First-principles data

PbLa2S4 in Cc, no. 9 by r²SCAN+rVV10 => ρ_calc 6.03 g/cc, energy relative to competing phases -1 meV atom⁻¹, atomization energy per atom 5.42 eV per atom
Rh7Bi4S4 in C2/m, no. 12 by DFT-r2SCAN => ρ_calc 9.69 g/cc, energy relative to competing phases 8 meV atom⁻¹, atomization energy per atom 4.34 eV per atom, DOS at the Fermi level 0.51 per eV per atom
Ti2N in P-3m1 by DFT-r2SCAN => ρ_calc 4.93 g/cc, energy relative to competing phases 31 meV atom⁻¹, atomization energy per atom 6.15 eV per atom, DOS at the Fermi level 0.75 per eV per atom; vs observed: Ti2N (P42/mnm): density 4.913 g/cm³ (X-ray density)
RhCuGaAl in Cmme, no. 67 by DFT-r2SCAN => ρ_calc 8.25 g/cc, energy relative to competing phases 9 meV atom⁻¹, atomization energy per atom 4.57 eV per atom, DOS at the Fermi level 0.09 per eV per atom
ZrTi2N4 in R-3m, no. 166 by DFT-r2SCAN => ρ_calc 4.83 g/cc, atomization energy per atom 6.57 eV per atom
Ba2VO3N in Pnma, no. 62 by DFT-r2SCAN => ρ_calc 5.29 g/cc, energy relative to competing phases -61 meV atom⁻¹, atomization energy per atom 5.79 eV per atom
SrIrSb in I41md, no. 109 by DFT-r2SCAN => ρ_calc 8.40 g/cc, atomization energy per atom 4.51 eV per atom, DOS at the Fermi level 0.473 per eV per atom
Ni2O(SO4) in I41/amd, no. 141 by r²SCAN+U => ρ_calc 4.36 g/cc, energy relative to competing phases 73 meV atom⁻¹